formula  theory  remark  work function of the parted electrode [eV]  unrelaxed work of separation [J/m²]
crystalline IrTa gate electrode on amorphous Al₂O₃  r2SCAN  a learned potential made the glass  4.560  3.633